DFT results

r²SCAN run on Mg2Ir2Sn in C2/c finished: imaginary part of the interband dielectric function at 0.5 eV = 50, imaginary part of the interband dielectric function at 0.75 eV = 34, imaginary part of the interband dielectric function at 1 eV = 32, imaginary part of the interband dielectric function at 1.25 eV = 24, imaginary part of the interband dielectric function at 1.5 eV = 22, imaginary part of the interband dielectric function at 2 eV = 18